Simulation summary

| Compound | Space group | Functional | Result |
|---|---|---|---|
| In3Al2AsN2P2 | Cm | SG4 | cell volume V (20 atoms) 379.0 Å³ |
| Bi2ScAlO6 | P4/mmm | revPBE | cell volume V 124.7 Å³; number of formula units Z 1 |